* Cu₆MgOF₁₁ (P1, No. 1): HSE06 size of the largest magnetic moment inside any copper atomic sphere 0.73 μ_B, size of the largest magnetic moment inside any oxygen atomic sphere 0.27 μ_B
* Cu₂MnCl₄ (Cmmm, No. 65): HSE06 size of the largest magnetic moment inside any manganese atomic sphere 4.47 μ_B